| crystal | symmetry | functional | remark | result |
|---|---|---|---|---|
| Cs2In2(Te4O10)(TeO3)2 | P-1 | optB86b-vdW | - | unit cell volume (26 atoms) 465.1 Å³ |
| Hf2Al2C3 | C2/m | MACE-MPA-0 (machine-learned potential) | - | unit cell volume (14 atoms) 178.5 Å³ |
| AgGa2SbTe2 | I-4m2, no. 119 | LDA | - | unit cell volume 348.0 Å³; number of atoms in the cell 12; volume per atom 29.00 Å³ |
| CoInSn2 | C2/m, no. 12 | r²SCAN | - | unit cell volume (16 atoms) 341.9 Å³ |
| CsScSSe | R3m, no. 160 | GGA-PBEsol | - | unit cell volume (hexagonal axes) 318.1 Å³; number of formula units Z 3 |
| ScRuGe | P-62m | r²SCAN | - | unit cell volume (9 atoms) 145.0 Å³ |
| orthorhombic FeS2 | - | LDA | - | unit cell volume 76.11 Å³; number of formula units Z 2 |
| Na2SrSiO4 | I-42m, no. 121 | optB88-vdW | - | unit cell volume (Z = 2) 211.4 Å³; volume per atom 13.21 Å³ |
| Ag2IBr | P4/nmm, no. 129 | PBE+D3 | - | unit cell volume (8 atoms) 210.4 Å³; volume per atom 26.30 Å³ |
| Sc3GaAl2N6 | C2/m | GGA-PBEsol | - | unit cell volume (24 atoms) 238.6 Å³ |
| Ti5Cu6Al | Immm, no. 71 | MACE-MPA-0 (machine-learned potential) | - | unit cell volume (Z = 2) 342.5 Å³; volume per atom 14.27 Å³ |
| AlHf4Se8 | F-43m, no. 216 | r²SCAN+rVV10 | - | unit cell volume (Z = 4) 1220 Å³ |
| kalsilite (KAlSiO4) | P63, no. 173 | r²SCAN | - | unit cell volume (Z = 2) 201.5 Å³ |
| Li2B2Se3S | C2 | HSE | - | unit cell volume 268.9 Å³; number of atoms in the cell 16; volume per atom 16.81 Å³ |
| YGaI | P-3m1, no. 164 | r²SCAN+rVV10 | - | unit cell volume 172.2 Å³; number of formula units Z 2; volume per atom 28.70 Å³ |
| Zn4Ge4TeSe3 | P3m1, no. 156 | HSE | doubtful: this method may have relaxed the cell to another structure than the given one | unit cell volume 290.2 Å³; number of atoms in the cell 12 |
| PtPdNi2Ge4 | Pm | GGA-PBEsol | - | unit cell volume (8 atoms) 116.4 Å³ |
| SbI3Br2Cl6 | P-1, no. 2 | rVV10 | - | unit cell volume 391.3 Å³; number of atoms in the cell 12 |
| Sr6SbS4 | Cmcm, no. 63 | r²SCAN+rVV10 | - | unit cell volume 1336 Å³; number of formula units Z 4 |
| MgNiCuZn | F-43m, no. 216 | LDA | - | unit cell volume 198.5 Å³; number of atoms in the cell 16 |
| Ge3Sn3C2 | Pmm2, no. 25 | HISS | - | unit cell volume 156.5 Å³; number of atoms in the cell 8 |
| Li4Ni3Fe4O11 | Cm, no. 8 | r²SCAN+U | - | unit cell volume 401.7 Å³; number of formula units Z 2; volume per atom 9.130 Å³ |
| Ba3VO6 | Cmc21, no. 36 | r²SCAN | - | unit cell volume 791.2 Å³; number of formula units Z 4; volume per atom 19.78 Å³ |
| RbYS2 | R-3m, no. 166 | MACE-MPA-0 (machine-learned potential) | - | unit cell volume (hexagonal axes) 334.7 Å³; number of formula units Z 3 |
| SrVZnF6 | P312, no. 149 | r²SCAN+D3(BJ) | - | unit cell volume (Z = 1) 128.9 Å³ |
| MgInAlSe4 | I-4 | r²SCAN | - | unit cell volume 384.8 Å³; number of atoms in the cell 14 |
| NiPt3Ge2 | Pmc21, no. 26 | r²SCAN | - | unit cell volume 180.0 Å³; number of formula units Z 2 |
| Mg5STe4 | R3m | HSE | - | unit cell volume (hexagonal axes) 940.5 Å³; number of formula units Z 3 |
| Sm2Mn3Sb4S12 | C2/m, no. 12 | revPBE+D3 | D3 may have made this false | unit cell volume (42 atoms) 851.8 Å³ |
| CoCu3Al6 | P3m1, no. 156 | GGA-PBEsol | - | unit cell volume 141.6 Å³; number of atoms in the cell 10; volume per atom 14.16 Å³ |
| Pb6ZrO8 | P21/c, no. 14 | SCAN | - | unit cell volume 584.7 Å³; number of formula units Z 2 |
| B1 MgO | - | GGA-PBE | - | unit cell volume (Z = 4) 76.96 Å³ |